Computed values

* Zr5V in C2/m: DFT-r2SCAN lowest optical phonon at the zone centre (negative if imaginary) -80.90 cm⁻¹
* Cs2CuHgCl6 in I4/mmm: r2SCAN+rVV10 nearest neighbours (Cu–Cl) 2.29 Å, nearest neighbours (Hg–Cl) 2.37 Å, nearest neighbours (Cs–Cl) 3.66 Å
* ZrSnTe in P4/nmm: HSE06 with spin–orbit coupling undoped conductivity over relaxation time (300 K) 76 ×10¹⁸ per Ω m s, undoped conductivity over relaxation time (600 K) 110 ×10¹⁸ per Ω m s, undoped conductivity over relaxation time (900 K) 140 ×10¹⁸ per Ω m s
* CaGa₂Te₄ in I422: r2SCAN+rVV10 energy above hull 40 meV/atom, cohesive energy 3.40 eV/atom, density 5.30 g/cm³, formation energy with spin-orbit coupling -0.778 eV/atom
* SiSeS in Ima2: r2SCAN+rVV10 and r2SCAN electron Frohlich coupling 0.752, electron polaron binding 46 meV, hole Frohlich coupling 0.860, hole polaron binding 52 meV
* AuGa5Te8 in C2: r2SCAN with spin–orbit coupling (remark: The undoped crystal's own electrons and holes change the coefficient by 10 μV/K or more up to 10¹⁸ per cm³ at 300 K, up to 10¹⁹ at 600 K and up to 10²⁰ at 900 K, and the second set's often at heavier doping and lower temperature too. Those values, of which some even have their sign reversed, hang on the gap, and on giving electrons and holes the same relaxation time. r2SCAN usually makes a gap too narrow. HSE06 gives these bands a gap of 0.44 eV) undoped carriers of each sign (300 K) 3.9e+17 per cm³, undoped carriers of each sign (600 K) 5e+18 per cm³, undoped carriers of each sign (900 K) 1.8e+19 per cm³
* NbWMo₃(100) surface in I4mm, 11.1 Å thick film: r2SCAN+SOC work function 3.91 eV
* Sr2Bi in I4/mmm, holes: HSE06 with spin–orbit coupling highest power factor over relaxation time (300 K) 4.0 ×10¹⁰ W/(m K² s), highest power factor over relaxation time (600 K) 5.0 ×10¹⁰ W/(m K² s), highest power factor over relaxation time (900 K) 4.7 ×10¹⁰ W/(m K² s)
* Na₄Ag in I4₁/a: DFT-r2SCAN interband ε2 (0.5 eV) 64, interband ε2 (0.75 eV) 50, interband ε2 (1 eV) 21, interband ε2 (1.25 eV) 9.8, interband ε2 (1.5 eV) 5.0, interband ε2 (2 eV) 1.9
* Cs₂Te₃ in Cmc2₁, under uniaxial strain of -2% in the [100] direction: SCAN hole mass (harmonic mean over directions) 1.175 m_e
* YNiCu₃ in Cmcm: DFT-r2SCAN permittivity at 633 nm (ε1) -5.4, permittivity at 633 nm (ε2) 17
* Na₂Pd₄Ga₃ in Cmce: DFT-r2SCAN density 7.37 g/cm³, energy above competing phases 21 meV/atom, cohesive energy 3.52 eV/atom, states at Fermi level 0.27 per eV per atom
* P6₃/mmc MoS₂ (0001)/F4̄3m CdTe (111)B junction: r2SCAN+rVV10 with HSE06 band edges valence offset (film less substrate) -0.58 eV, conduction offset (film less substrate) -0.42 eV
* I4̄ Ni₃P (110) grown on I4₁md NbP (001): r2SCAN+rVV10 shortest distance across 2.33 Å
* TaNb₂VTe₈ in R3m: DFT-r2SCAN (remark: the magnetic order is undecided) net moment 0.31 μB/atom
* KBa₂As in Cmcm: r2SCAN+rVV10 theoretical band gap 0.00 eV